Computed values

With PBE+U, we obtain for K2CoF4 (space group Fmmm) a magnetic moment of 0.00 μB per formula unit.
With DFT-r2SCAN, we obtain for cubic intermetallic MoPd$_{25}$Sn$_6$ (space group Pm$\bar{3}$m, #221) a magnetic moment of 0.00 μB per formula unit.
With DFT-PBEsol, we obtain for hexagonal Hf$_3$Ta$_2$Ge$_3$ (hafnium tantalum germanide) (space group P6$_3$/mcm, #193) a magnetic moment of 0.00 μB per formula unit.
Calculations on PtSe2 (space group P-3m1) with DFT-r2SCAN yield a magnetic moment of 0.00 μB per formula unit.